First-principles data

PW91 gives Na2Mg2GeSe (Pmm2) a unit cell volume of 170.1 Å³, a number of formula units Z of 1 and a volume per atom of 28.35 Å³.
PET-MAD-S 1.6 (machine-learned potential) gives PbSe (R3m) a unit cell volume (hexagonal axes) of 1235 Å³, a number of atoms in the cell of 36 and a volume per atom of 34.31 Å³.
r²SCAN gives B9OsRe3Ru2 (R3m, #160) a unit cell volume (hexagonal axes, Z = 3) of 428.4 Å³.
r²SCAN predicts that Al3In2N5 (P21, #4) has a unit cell volume (80 atoms) of 976.8 Å³.
rev-vdW-DF2 predicts that Hf3S4Se2 (P3m1, #156) has a unit cell volume (9 atoms) of 206.1 Å³ and a volume per atom of 22.90 Å³.
r²SCAN gives CuO28Ti4V7 (P1, #1) a unit cell volume (Z = 1) of 626.4 Å³ and a volume per atom of 15.66 Å³.
PET-MAD-S 1.6 (machine-learned potential) gives HfTa5N6 (P-6m2) a unit cell volume (12 atoms) of 128.9 Å³.
rigid-ion Morse (force field) gives cubic CaGeO3 perovskite (Pm-3m) a unit cell volume of 52.59 Å³ and a number of atoms in the cell of 5.
MEAM (force field) gives L12 MnNi3 a unit cell volume of 45.16 Å³ and a number of atoms in the cell of 4.
r²SCAN gives WZr (R-3m, #166) a unit cell volume (hexagonal axes, Z = 9) of 350.8 Å³.
r²SCAN predicts that BiMnSbSc3Zr3 (P-6, #174) has a unit cell volume (9 atoms) of 207.7 Å³ and a volume per atom of 23.08 Å³.
r2SCAN+U+rVV10 gives TlCrCl3 (Pnma) a unit cell volume (20 atoms) of 486.0 Å³.